When zircon-type ScPO4 in I41/amd is calculated with r²SCAN, Reuss's bound at 300 K, the bulk modulus (Reuss bound) at 300 K calculated with r²SCAN is 155.5 GPa.
We ran r²SCAN, Reuss's bound at 300 K on cubic Na12BeTe3F8 in No. 217 and found that its bulk modulus (Reuss bound) at 300 K calculated with r²SCAN is 32.3 GPa.
We ran r²SCAN, Reuss's bound at 300 K on VO in Pmmn and found that its bulk modulus (Reuss bound) at 300 K calculated with r²SCAN is 177.6 GPa.
When CaCu2S2 in P-3m1 is calculated with r²SCAN, Reuss's bound at 300 K, the bulk modulus (Reuss bound) at 300 K calculated with r²SCAN is 76.9 GPa.
When chalcopyrite LiInS2 in I-42d is calculated with r²SCAN, Reuss's bound at 300 K, the bulk modulus (Reuss bound) at 300 K calculated with r²SCAN is 38 GPa.
When rhombohedral Tm2Cd2Zn15 in No. 166 is calculated with r²SCAN, Reuss's bound at 300 K, the bulk modulus (Reuss bound) at 300 K calculated with r²SCAN is 86 GPa.
We ran r²SCAN, Reuss's bound at 300 K on TaRuSb in F-43m and found that its bulk modulus (Reuss bound) at 300 K calculated with r²SCAN is 187 GPa.
We ran r²SCAN, Reuss's bound at 300 K on IrSbS in Pca21 and found that its bulk modulus (Reuss bound) at 300 K calculated with r²SCAN is 148.3 GPa.
We ran r²SCAN, Reuss's bound at 300 K on PrAgSn in P63mc and found that its bulk modulus (Reuss bound) at 300 K calculated with r²SCAN is 65.7 GPa.